Computed values

Formula; Space group; Functional; Remark; Total spin moment per formula unit [μB]
tetragonal Mn4NaKP4; P4/mmm, #123; r²SCAN; -; 0.00
monoclinic Ru2Y5O12; C2/m, #12; r²SCAN; -; 0.00
rhombohedral Al3CoO6; R32, #155; HSE06; -; 0.00
tetragonal manganese distannide (MnSn2); I4/mmm, #139; MS-B86bl; not the ground state; 3.90
hexagonal WFe2Ba3O9; P6_3mc, #186; r²SCAN; -; 0.00
orthorhombic Gd2Ba3P4S16; Pbcn, #60; vdW-DF2; in its own antiferromagnetic order; 0.00
rhombohedral calcium silicofluoride (CaSiF6); R-3, #148; r²SCAN; -; 0.00
c-trizirconium tetranitride; I-43d, #220; r²SCAN; -; 0.00